{"compound": "NiAs-type AlAs", "space_group": "P63/mmc", "method": "r2SCAN meta-GGA", "total magnetic moment per atom [Bohr magnetons per atom]": 0.00}
{"compound": "ordered ZrTiSb0.5As0.5", "space_group": "I4mm", "method": "r2SCAN meta-GGA", "total magnetic moment per atom [Bohr magnetons per atom]": 0.00}
{"compound": "Li2PdGe", "space_group": "Fm-3m", "method": "r2SCAN meta-GGA", "total magnetic moment per atom [Bohr magnetons per atom]": 0.00}
{"compound": "AgBr2Cs", "space_group": "P4/nmm", "method": "r2SCAN+rVV10", "total magnetic moment per atom [Bohr magnetons per atom]": 0.00}
{"compound": "plutonium tetraboride", "space_group": "P4/mbm", "method": "DFT (PBE)", "total magnetic moment per atom [Bohr magnetons per atom]": 0.00}
{"compound": "Cs3TlCl4", "space_group": "R3m", "method": "r2SCAN meta-GGA", "total magnetic moment per atom [Bohr magnetons per atom]": 0.00}
{"compound": "RbNa(BF4)2", "space_group": "P-3", "method": "r2SCAN meta-GGA", "total magnetic moment per atom [Bohr magnetons per atom]": 0.00}
{"compound": "BiSnTe", "space_group": "P3m1", "method": "r2SCAN+rVV10", "total magnetic moment per atom [Bohr magnetons per atom]": 0.00}
{"compound": "LiPdPtSc", "space_group": "F-43m", "method": "DFT (PBEsol)", "total magnetic moment per atom [Bohr magnetons per atom]": 0.00}
{"compound": "AlKSi", "space_group": "P4/nmm", "method": "r2SCAN meta-GGA", "total magnetic moment per atom [Bohr magnetons per atom]": 0.00}
{"compound": "sodium nitrite", "space_group": "Imm2", "method": "r2SCAN+rVV10", "total magnetic moment per atom [Bohr magnetons per atom]": 0.00}
{"compound": "BNa2O3Tl", "space_group": "Pmmn", "method": "r2SCAN meta-GGA", "total magnetic moment per atom [Bohr magnetons per atom]": 0.00}